| compound | symmetry | theory | onset of direct absorption at 1 per μm [eV] | computed onset above band gap [eV] | onset of direct absorption at 10 per μm [eV] | direct absorption at 589 nm [per μm] | efficiency of an ideal solar cell 0.5 μm thick by direct absorption [%] |
|---|---|---|---|---|---|---|---|
| RbBe4(BO3)3 | Pnma | r2SCAN shifted to the HSE06 gap | 7.57 | 0.56 | 8.84 | 0.00 | 0.0 |